Simulation summary

Compound  Symmetry  Functional  Result
Tl2MnBr5  Cm  r2SCAN+U+rVV10  electron density of states mass 2.7 m_e; effective density of conduction states at 300 K 1.1e+20 per cm³; distance to the next conduction band of its spin 3.03 eV; distance to the conduction bottom of the other spin 2.54 eV; hole mass 1.5 m_e; hole density of states mass 2.4 m_e
Sr2SnSe3  C2/c, no. 15  r2SCAN+rVV10  electron density of states mass 1.1 m_e; effective density of conduction states at 300 K 2.9e+19 per cm³; distance to the next conduction band 0.09 eV; hole mass 0.55 m_e; hole density of states mass 3.5 m_e; effective density of valence states at 300 K 1.7e+20 per cm³